| crystal | space group | system | method | result | expt. |
|---|---|---|---|---|---|
| AgHgGaSe<sub>3</sub> | C222<sub>1</sub>, orthorhombic | - | r2SCAN+rVV10 | D<sub>calc</sub> 6.72 g/cm3; ΔE vs. competing phases 4 meV/atom; cohesive energy per atom 2.93 eV/atom | - |
| CsCa(OH)3 | R3c | - | r2SCAN meta-GGA | D<sub>calc</sub> 3.48 g/cm3; ΔE vs. competing phases 13 meV/atom; cohesive energy per atom 4.06 eV/atom | - |
| NaCl-type strontium telluride | - | uniaxial strain ε = -3% along [001] | DFT (PBEsol) | D<sub>calc</sub> 5.059 g/cm3; mean distance to the closest neighbouring atom 3.208 Å; min. Sr–1NN distance 3.208 Å; longest center-to-vertex distance in the Sr coordination polyhedron 3.318 Å; avg. transverse strain ε<sub>T</sub> 0.327 % | unstrained SrTe (rock-salt, Fm-3m): density 4.83 g/cm³ |
| 1T-hafnium ditelluride | P-3m1, trigonal | - | r2SCAN+D4 | D<sub>calc</sub> 7.62 g/cm3; ΔE vs. competing phases -133 meV/atom; electronic density of states at the Fermi level N(E<sub>F</sub>) 0.10 per eV per atom | - |
| KAsSe<sub>2</sub> | Ama2, orthorhombic | - | r2SCAN meta-GGA | D<sub>calc</sub> 3.23 g/cm3; ΔE vs. competing phases 24 meV/atom; cohesive energy per atom 2.90 eV/atom | - |
| ordered Zr<sub>1.5</sub>Ti<sub>0.5</sub>Ni | Fmm2, orthorhombic | - | DFT (PBE) | D<sub>calc</sub> 6.91 g/cm3; cohesive energy per atom 5.86 eV/atom; electronic density of states at the Fermi level N(E<sub>F</sub>) 1.13 per eV per atom | - |
| Rb<sub>2</sub>Ta<sub>4</sub>O<sub>11</sub> | C2/m, monoclinic | - | r2SCAN meta-GGA | D<sub>calc</sub> 6.47 g/cm3; cohesive energy per atom 6.67 eV/atom | - |
| Nb<sub>5</sub>Co<sub>3</sub>B<sub>10</sub> | C2/m, monoclinic | - | r2SCAN meta-GGA | D<sub>calc</sub> 7.33 g/cm3; ΔE vs. competing phases 2 meV/atom; cohesive energy per atom 6.68 eV/atom; electronic density of states at the Fermi level N(E<sub>F</sub>) 0.31 per eV per atom | - |
| 1T-lithium vanadium disulfide | - | - | DFT (PBE) | D<sub>calc</sub> 3.27 g/cm3; ΔE vs. competing phases 55 meV/atom; cohesive energy per atom 4.40 eV/atom; electronic density of states at the Fermi level N(E<sub>F</sub>) 0.66 per eV per atom | - |
| bismuth monobromide | Pnma, orthorhombic | - | r2SCAN+rVV10 | D<sub>calc</sub> 6.95 g/cm3; cohesive energy per atom 2.47 eV/atom | - |
| PtGe<sub>2</sub>O<sub>6</sub> | P4<sub>2</sub>/mnm, tetragonal | - | r2SCAN meta-GGA | D<sub>calc</sub> 8.18 g/cm3; ΔE vs. competing phases 2 meV/atom; cohesive energy per atom 4.81 eV/atom | - |
| AgLaO2 | R-3m | - | DFT (PBEsol) | D<sub>calc</sub> 6.11 g/cm3 | - |
| CsGaS<sub>2</sub>-mC16 | C2/c, monoclinic | - | r2SCAN+rVV10 | D<sub>calc</sub> 3.67 g/cm3; cohesive energy per atom 3.75 eV/atom | - |
| HfOsIrSn | F-43m, cubic | - | DFT (PBE) | D<sub>calc</sub> 16.22 g/cm3; cohesive energy per atom 6.62 eV/atom; electronic density of states at the Fermi level N(E<sub>F</sub>) 0.80 per eV per atom | - |
| lanthanum sulfide bromide | P6<sub>3</sub>mc, hexagonal | - | r2SCAN+D4 | D<sub>calc</sub> 4.11 g/cm3; ΔE vs. competing phases 164 meV/atom | LaSBr (CeSI type, orthorhombic, Pbca): density 4.72 g/cm³ (X-ray density) |
| Li<sub>3</sub>Ni<sub>5</sub>O<sub>8</sub> | R-3m, rhombohedral | - | r2SCAN+U | D<sub>calc</sub> 5.33 g/cm3; ΔE vs. competing phases 28 meV/atom; electronic density of states at the Fermi level N(E<sub>F</sub>) 0.42 per eV per atom | - |
| EuMnSi | P6<sub>3</sub>/mmc, hexagonal | - | r2SCAN meta-GGA | D<sub>calc</sub> 5.81 g/cm3; ΔE vs. competing phases 131 meV/atom; cohesive energy per atom 3.74 eV/atom; electronic density of states at the Fermi level N(E<sub>F</sub>) 0.37 per eV per atom | - |
| Zr2Rh3Si | R-3m | - | r2SCAN meta-GGA | D<sub>calc</sub> 9.05 g/cm3; cohesive energy per atom 6.33 eV/atom; electronic density of states at the Fermi level N(E<sub>F</sub>) 0.52 per eV per atom | - |
| Hg3AuO2Br | Cc | - | r2SCAN+rVV10 | D<sub>calc</sub> 9.63 g/cm3; ΔE vs. competing phases 177 meV/atom; cohesive energy per atom 2.11 eV/atom | - |
| hexagonal niobium disilicide | - | - | r2SCAN meta-GGA | D<sub>calc</sub> 5.67 g/cm3; cohesive energy per atom 5.79 eV/atom; electronic density of states at the Fermi level N(E<sub>F</sub>) 0.34 per eV per atom | density 5.69 g/cm³ (hexagonal, from X-rays) |
| TiRhGa | F-43m, cubic | - | r2SCAN meta-GGA | D<sub>calc</sub> 7.05 g/cm3; ΔE vs. competing phases 256 meV/atom; cohesive energy per atom 4.88 eV/atom; electronic density of states at the Fermi level N(E<sub>F</sub>) 1.18 per eV per atom | - |
| CdMn2O4 | I41/amd | - | DFT (PBE) | D<sub>calc</sub> 5.52 g/cm3; ΔE vs. competing phases -7 meV/atom; cohesive energy per atom 4.51 eV/atom | - |
| cesium permanganate | F-43m, cubic | - | r2SCAN meta-GGA | D<sub>calc</sub> 3.36 g/cm3; ΔE vs. competing phases 40 meV/atom; cohesive energy per atom 4.10 eV/atom | CsMnO4 (orthorhombic, Pnma): density 3.597 g/cm³ |
| Sc2Mn3Be | Pmma | - | r2SCAN meta-GGA | D<sub>calc</sub> 4.59 g/cm3; ΔE vs. competing phases -4 meV/atom; cohesive energy per atom 3.74 eV/atom; electronic density of states at the Fermi level N(E<sub>F</sub>) 0.53 per eV per atom | - |
| LiReO4 | P63mc | - | r2SCAN meta-GGA | D<sub>calc</sub> 2.84 g/cm3; ΔE vs. competing phases 20 meV/atom; cohesive energy per atom 5.39 eV/atom | LiReO4 (phase not stated): density 4.61 g/cm³ |
| K<sub>2</sub>ZrP<sub>2</sub> | Ibam, orthorhombic | - | DFT (PBE) | D<sub>calc</sub> 2.36 g/cm3; ΔE vs. competing phases 44 meV/atom; cohesive energy per atom 3.70 eV/atom | - |
| LiAcSbH | P3m1, trigonal | - | r2SCAN meta-GGA | D<sub>calc</sub> 6.97 g/cm3; ΔE vs. competing phases -79 meV/atom; cohesive energy per atom 3.57 eV/atom | - |
| PbCr<sub>3</sub>O<sub>6</sub> | C2/m, monoclinic | - | r2SCAN+rVV10 | D<sub>calc</sub> 5.96 g/cm3; ΔE vs. competing phases 67 meV/atom; cohesive energy per atom 5.27 eV/atom; electronic density of states at the Fermi level N(E<sub>F</sub>) 0.12 per eV per atom | - |
| Ti3AlO | Pm-3m | - | r2SCAN meta-GGA | D<sub>calc</sub> 4.47 g/cm3; cohesive energy per atom 5.40 eV/atom; electronic density of states at the Fermi level N(E<sub>F</sub>) 0.99 per eV per atom | - |
| L12 TiZn<sub>3</sub> | Pm-3m, cubic | - | r2SCAN meta-GGA | D<sub>calc</sub> 6.95 g/cm3; cohesive energy per atom 2.49 eV/atom | - |
| Y2Pt4CdIn | P4/mmm | - | r2SCAN meta-GGA | D<sub>calc</sub> 12.79 g/cm3; cohesive energy per atom 5.24 eV/atom; electronic density of states at the Fermi level N(E<sub>F</sub>) 0.436 per eV per atom | - |
| Hg<sub>2</sub>CdSe<sub>2</sub>Cl<sub>2</sub> | I2<sub>1</sub>2<sub>1</sub>2<sub>1</sub>, orthorhombic | - | DFT (PBE) | D<sub>calc</sub> 5.81 g/cm3; ΔE vs. competing phases 7 meV/atom; cohesive energy per atom 1.92 eV/atom | - |